Within DFT-r2SCAN, Be4OsSi in F-43m, #216 is found to have a volume of the unit cell (24 atoms) of 216.0 Å³.
Within SevenNet-0 (machine-learned potential), Cu3AgNi2 in P4/mmm, #123 is found to have a volume of the unit cell of 75.02 Å³, a number of atoms in the cell of 6 and a volume per atom of 12.50 Å³.
Co2Y3 in Pnnm, #58 was studied in r2SCAN+rVV10, where its volume of the unit cell (Z = 4) equals 456.8 Å³.
Within DFT-r2SCAN, TcZr3Y11NaO24 in P1, #1 is found to have a volume of the unit cell of 582.0 Å³ and a number of formula units Z of 1.
Within DFT-r2SCAN, orthorhombic iridium monosilicide is found to have a volume of the unit cell of 113.0 Å³ and a number of formula units Z of 4.
Within DFT-PBE, Zr2HfPb3O9 in Cmmm, #65 is found to have a volume of the unit cell of 435.4 Å³ and a number of formula units Z of 2.
Within B1WC, AlGaO3 in R3c, #161 is found to have a volume of the unit cell (hexagonal axes) of 267.8 Å³ and a number of formula units Z of 6.
Within DFT-r2SCAN, Al4InPt3Y2 in P-4m2, #115 is found to have a volume of the unit cell (10 atoms) of 191.0 Å³.